Simulation summary

* CaPdGa4 [Cmcm]: DFT-r2SCAN shear modulus 37.1 GPa, Young modulus 95.4 GPa, Poisson ratio 0.29, crystal density 6.39 g/cm^3, bulk modulus (K) 74.2 GPa, A^U 0.50
* Ruddlesden-Popper Ca3Ti2O7 (100) with an orthorhombic Sb2S3 (100) overlayer: r²SCAN+rVV10 work of separation 0.45 J/m^2, shortest nearest-neighbour distance across the interface 2.06 angstrom, interface dipole potential 1.71 eV
* Na4Sc3MoO8 [R-3m]: r²SCAN+U mean local plus induced spin moment per Mo atom 3 μ_B
* Cr2SiO5 [P-1], temperature: 600: Boltzmann equation in r²SCAN (remark: without scattering by spins) average lattice thermal conductivity at 600 K (r2SCAN) 14.0 W/(m K), lattice thermal conductivity along the least conductive direction at 600 K (BTE, r2SCAN) 13.04 W/(m K), lattice thermal conductivity anisotropy ratio κ_max/κ_min at 600 K (BTE, r2SCAN) 1.21
* ThCu2 [P6/mmm]: DFT-r2SCAN ρ_a(300 K) 21 μΩ cm, resistivity parallel to c at 300 K 37 μΩ cm
* YHfCu6 [Pmm2]: DFT-r2SCAN Re(ε) at 633 nm -3.7, Im(ε) at 633 nm 15
* rocksalt yttrium antimonide: PBE0 incompressibility 64 GPa; vs lab value: bulk modulus 58 GPa
* BiSiTe3 [P-31m], electrons: HSE06 + spin-orbit coupling largest ratio of power factor to scattering time at 300 K 6.0 ×10¹⁰ W/(m K² s), largest ratio of power factor to scattering time at 600 K 16 ×10¹⁰ W/(m K² s), largest ratio of power factor to scattering time at 900 K 25 ×10¹⁰ W/(m K² s)
* HgSnCl2 [R-3m]: r²SCAN+rVV10 shifted to the HSE06 gap calculated absorption edge offset above E_g 0.60 eV, direct absorption onset at α = 10 μm⁻¹ 3.21 eV, direct-transition absorption coefficient α(589 nm) 0.00 per μm, theoretical maximum power conversion efficiency of a 0.5 μm thick solar cell from direct absorption 7.8 %
* Rb2LaZn3F12 [R-3m]: DFT-HSE06 maximum absolute local magnetic moment on Zn (atomic-sphere integration) 0.10 μ_B
* Sr2YAlO5 [Pbcm]: DFT-r2SCAN volume 14 Å³ per atom
* K2MnNb6Cl18 [R-3]: r²SCAN+U and HSE06 frequency of the strongest IR mode 336 cm-1, I_IR of the strongest band 790 km/mol, total IR intensity 4213 km/mol, highest polar LO phonon frequency 350 cm-1
* MoRh8 [P-6m2]: DFT-r2SCAN r2SCAN logarithmically averaged phonon energy ħω_log 20.5 meV, London magnetic penetration depth of the defect-free crystal from r2SCAN 51 nm, coherence length ξ of the defect-free superconductor calculated with the r2SCAN functional 326 nm, twice the first moment of the Eliashberg function α²F(ω) in r2SCAN 215 meV²
* Ca2YLu3O8 [Cm]: DFT-r2SCAN calculated band gap 3.5 eV
* a-Ge0.26As0.36Se0.38: DFT-r2SCAN (remark: a learned potential made the glass) static dielectric constant 12.821
* Mg2Pb [Pnma]: DFT-r2SCAN total DOS at the Fermi energy calculated with SOC 0.23 per eV per atom
* ordered Rb0.5K0.5InCl4 [I-4]: DFT-HSE06 calculated minimum direct energy gap 5.05 eV, calculated band gap in the presence of spin-orbit coupling 5.03 eV
* strontium peroxide (SrO2) [C2/c], H interstitial: r²SCAN with HSE06 band edges number of unpaired electrons (q = +1) 0.00, number of unpaired electrons (q = 0) 1, number of unpaired electrons (q = -1) 0.00
* SrCuInS3 [P21/m]: r²SCAN + spin-orbit coupling (remark: The undoped crystal's own electrons and holes change the coefficient by 10 μV/K or more up to 10¹⁸ per cm³ at 900 K, and the second set's often at heavier doping and lower temperature too. Those values hang on the gap, and on giving electrons and holes the same relaxation time. r2SCAN usually makes a gap too narrow. HSE06 gives these bands a gap of 1.67 eV) intrinsic Seebeck coefficient at 600 K -425 μV K⁻¹, intrinsic Seebeck coefficient at 900 K -230 μV K⁻¹
* Ru2HfSi [Fm-3m], Si monovacancy, in the growth limit that most favours this defect: r²SCAN with HSE06 band edges (remark: further charges may be stable) formation energy at the VBM for charge state -4 2.32 eV
* NbFeBe [Imma]: DFT-r2SCAN incompressibility 166 GPa
* Ti5WSn2 [I4/mmm]: DFT-r2SCAN unscreened plasma energy of the conduction electrons 3.13 eV, lowest plasmon frequency 17.55 eV, percentage of solar radiation absorbed by an opaque slab 46 %, VLT (10 nm film) 21 %, width of the hyperbolic frequency range 0.00 eV, average interband contribution to Im(ε) in the 800–2500 nm range 33
* AlRhO3 [P63/mmc]: Boltzmann equation in the hybrid HSE06 relative coherence contribution to the lattice thermal conductivity at 300 K (BTE, HSE06) 0.28 %, ratio of maximum to minimum directional lattice thermal conductivity at 300 K from the Boltzmann transport equation with HSE06 2.19, HSE06-BTE phonon thermal conductivity at 300 K, minimised over all directions 50.88 W/(m K), mode-averaged phonon linewidth normalized by frequency at 300 K with the HSE06 hybrid functional 0.5 %, orientationally averaged κ_ph at T = 300 K from the BTE with HSE06 force constants 91.37 W/(m K)
* SrCaLaBiO6 [Pc]: DFT-r2SCAN elastic stiffness C46 3.5 GPa
* LaTi2InC [P4/mmm]: PET-OMat-S (machine-learned potential) lowest optical-branch frequency at the BZ center (negative for an imaginary mode) -36.11 cm-1
* MgZn3Al2 [C2/c]: DFT-r2SCAN interband imaginary permittivity ε″ at 3 eV 8.0, interband imaginary permittivity ε″ at 5 eV 1.3
* LaY2 [C2/m]: DFT-r2SCAN interstitial electron count per f.u. 0.21
* GdMnGe [Pnma]: DFT-r2SCAN Gd 5d orbital occupancy per atom 2.3, mean energy of the filled gadolinium 5d states measured from the Fermi level -2.29 eV, Gd 4f orbital occupancy per atom 7.0, mean energy of the filled gadolinium 4f states measured from the Fermi level -5.34 eV, Mn 3d orbital occupancy per atom 5.5, mean energy of the filled manganese 3d states measured from the Fermi level -3.40 eV
* MgHfN2 [I41/amd], (100) surface, ending in MgHfN2 over MgHfN2, from the bulk band edges: DFT-r2SCAN VBM depth below vacuum 4.2 eV
* CaLu2S4 [Pnma]: DFT-r2SCAN energy spacing of the two uppermost valence bands 0.13 eV
* Li2CoGeO4 [Pc]: r²SCAN+U mean local plus induced spin moment per Co atom 3 μ_B
* NaLiReCl6 [P-31c]: r²SCAN shifted to the HSE06 gap direct absorption onset at α = 1 μm⁻¹ 3.17 eV, calculated absorption edge offset above E_g 0.13 eV, direct absorption onset at α = 10 μm⁻¹ 3.31 eV, direct-transition absorption coefficient α(589 nm) 0.00 per μm, theoretical maximum power conversion efficiency of a 0.5 μm thick solar cell from direct absorption 2.2 %